With r2SCAN meta-GGA, we obtain for Nb2Mn3Mo (R-3m) (remark: doubtful) a unit cell volume (hexagonal axes, Z = 3) of 264.5 Å³ and a volume per atom of 14.70 Å³. Calculations on K<sub>3</sub>TaO<sub>4</sub> (Fmm2) with r2SCAN meta-GGA yield a unit cell volume (Z = 4) of 597.1 Å³ and a volume per atom of 18.66 Å³. Calculations on Sc<sub>2</sub>Mg<sub>2</sub>Zn<sub>15</sub> (R-3m) with r2SCAN meta-GGA yield a unit cell volume (hexagonal axes, 57 atoms) of 882.4 Å³. Calculations on Ni<sub>2</sub>SiO<sub>4</sub> (Fd-3m) with rigid-ion Morse (force field) yield a volume of the conventional unit cell (56 atoms) of 530.1 Å³.